formula	method	remark	result	measured
R-3m Bi2Te3(0001) on Pnma Sb2S3(100)	r2SCAN+rVV10 with HSE06 band edges	-	valence band lineup (Bi2Te3 measured from Sb2S3) 0.280 eV; conduction band lineup (Bi2Te3 measured from Sb2S3) -1.24 eV	-
Pmn21 Cu3PSe4(010) on Cmce FeSi2(110)	r2SCAN+rVV10 with HSE06 band edges	-	valence band lineup (Cu3PSe4 measured from FeSi2) -0.21 eV; conduction band lineup (Cu3PSe4 measured from FeSi2) -0.76 eV	-
cubic magnesium ditelluride (110) on a rhombohedral barium titanate (11-20) substrate, coincidence cell 2	r2SCAN+rVV10 with HSE06 band edges	-	valence band lineup (MgTe2 measured from BaTiO3) 2.65 eV; conduction band lineup (MgTe2 measured from BaTiO3) 0.725 eV	-
hexagonal cadmium sulfide (10-10) on an orthorhombic red lead (110) substrate	r2SCAN+rVV10 with HSE06 band edges	-	valence band lineup (CdS measured from Pb3O4) -0.484 eV; conduction band lineup (CdS measured from Pb3O4) -0.0345 eV	-
cubic copper(I) iodide (100) on a cubic zinc telluride (100) substrate, coincidence cell 2	r2SCAN+rVV10	not checked against measurements	valence band lineup (CuI measured from ZnTe) 0.80 eV; conduction band lineup (CuI measured from ZnTe) 0.75 eV	-
cubic zinc sulfide (110) on an orthorhombic Ca3SiO(001) substrate	r2SCAN+rVV10 with HSE06 band edges	-	valence band lineup (ZnS measured from Ca3SiO) -2.53 eV; conduction band lineup (ZnS measured from Ca3SiO) 0.32 eV	-
hexagonal yttrium indium oxide (10-10) on a cubic lead selenide (100) substrate	r2SCAN+rVV10 with HSE06 band edges	-	valence band lineup (YInO3 measured from PbSe) -2.69 eV	-
cubic zinc selenide (110) on a cubic cadmium telluride (110) substrate	r2SCAN+rVV10 with HSE06 band edges	-	valence band lineup (ZnSe measured from CdTe) -0.474 eV; conduction band lineup (ZnSe measured from CdTe) 0.577 eV	the interface of ZnSe with CdTe: valence band offset 0.2 eV (in size, (100) face, ZnSe on CdTe(100), photoemission), conduction band offset 0.96 eV (in size, (100) face, ZnSe on CdTe(100), photoemission)